DFT results

Within r2SCAN, LuRuGa₂ (P2₁/m) is found to have a mean interband ε″ (800–2500 nm) of 31.